Computed values

CaPdAs2O6 (R3) by DFT (PBEsol) -> unit-cell volume (hexagonal axes, 30 atoms) 449.8 Å³
wurtzite SiGe by DFT (PBEsol) -> unit-cell volume 84.91 Å³, number of formula units Z 2
NaCa<sub>3</sub>Ni<sub>4</sub>H<sub>12</sub> (Im-3m) by r2SCAN meta-GGA -> unit-cell volume 334.8 Å³, number of atoms in the cell 40
Ag3Cu2Au3S4 (R-3m) by r2SCAN meta-GGA -> unit-cell volume (hexagonal axes, 72 atoms) 1407 Å³
β-Cs<sub>2</sub>SO<sub>4</sub> by MACE-MPA-0 (a learned potential that was trained on PBE), at its own relaxed structure and not DFT's -> unit-cell volume 607.9 Å³, number of formula units Z 4
In<sub>3</sub>GaAs<sub>3</sub>Sb (Pm) by DFT (PBEsol) -> unit-cell volume (8 atoms) 226.6 Å³
PbBiO<sub>2</sub>Cl (I4mm) by HSE06+D3 -> unit-cell volume 185.5 Å³, number of formula units Z 2
Tl<sub>2</sub>CaO<sub>2</sub> (R-3m) by HSE06 hybrid DFT -> unit-cell volume (hexagonal axes, Z = 3) 300.9 Å³, volume per atom 20.06 Å³
Cu<sub>2</sub>RhF<sub>6</sub> (Pnnm) by r2SCAN+U -> unit-cell volume 230.6 Å³, number of atoms in the cell 18
Au<sub>3</sub>PSe<sub>4</sub> (P-3m1) by r2SCAN meta-GGA -> unit-cell volume (Z = 2) 539.2 Å³
HfV<sub>2</sub>Al<sub>2</sub>In<sub>2</sub> (Imm2) by PET-OMat-S (machine-learned potential) -> unit-cell volume (Z = 2) 248.8 Å³
YAlO<sub>3</sub> (R-3c) by SevenNet-l3i5 (machine-learned potential) -> unit-cell volume (hexagonal axes) 312.4 Å³, number of atoms in the cell 30, volume per atom 10.41 Å³
YAl (Cmcm) by DFT-LDA -> unit-cell volume (Z = 4) 184.6 Å³, volume per atom 23.08 Å³
YBiAl2O6 (Pmc21) by r2SCAN meta-GGA -> unit-cell volume (Z = 2) 210.2 Å³
SrCaTi<sub>2</sub>O<sub>6</sub> (R3) by r2SCAN+D3(BJ)-ATM -> unit-cell volume (hexagonal axes, 30 atoms) 375.3 Å³, volume per atom 12.51 Å³
GdGaO<sub>3</sub> (Pnma) by HSE06 hybrid DFT -> unit-cell volume 224.4 Å³, number of formula units Z 4, volume per atom 11.22 Å³